Computed values

r2SCAN predicts that AlCo9La2 (Cmmm) has a closest Co–Co contact distance of 2.38 angstrom, a first-neighbor distance r(Co–Al) of 2.61 angstrom and a first-neighbor distance r(La–Co) of 2.81 angstrom.